Computed values

Formula  Space group  Theory  Result
rhombohedral W2TaB6  R-3m  r2SCAN meta-GGA  volume of the conventional unit cell (hexagonal axes) 240.3 Å³; number of atoms in the cell 27
Ti2Co3Ga  P-3m1  r2SCAN meta-GGA  volume of the conventional unit cell 151.0 Å³; number of formula units Z 2
cubic BiLi3  -  GGA-PBEsol  unit cell volume 297.4 Å³; number of atoms in the cell 16
trigonal Sn2Pb4SeTe5  P3m1  DFT-LDA  unit cell volume (12 atoms) 368.1 Å³
La2YAlO6  P21/c  r2SCAN meta-GGA  cell volume V (20 atoms) 261.3 Å³; volume per atom 13.06 Å³
trigonal V2NiBr6  P-31m  r2SCAN meta-GGA  unit-cell volume (Z = 1) 236.4 Å³
hexagonal Al3NiCuIrZr3  P-6  TPSS  unit cell volume 148.8 Å³; number of atoms in the cell 9
hexagonal TiGaSc2O5  P6_3/mmc  r²SCAN+U  cell volume V (18 atoms) 219.2 Å³
ZnAsS  Pnma  GGA-PBEsol  unit cell volume 262.8 Å³; number of atoms in the cell 12
monoclinic In4SiO8  C2/m  PET-OMAD-S (machine-learned potential)  unit cell volume (Z = 2) 337.6 Å³; volume per atom 12.99 Å³
tetragonal GaEr5S4  I4/m  r²SCAN+rVV10  unit cell volume (Z = 2) 418.4 Å³
rhombohedral YKO2  R-3m  r2SCAN meta-GGA  volume of the conventional unit cell (hexagonal axes) 192.2 Å³; number of formula units Z 3
monoclinic SrBaSi2O6  P2_1  r2SCAN meta-GGA  volume of the unit cell 302.4 Å³; number of atoms in the cell 20
monoclinic SrTeBr6  C2/m  r²SCAN+rVV10  unit-cell volume 556.5 Å³; number of atoms in the cell 16
TlScGeBr6  P312  r²SCAN+rVV10  cell volume V (Z = 1) 297.9 Å³
Li2Mg2SbAs  P4mm  r2SCAN meta-GGA  cell volume 133.6 Å³; number of atoms in the cell 6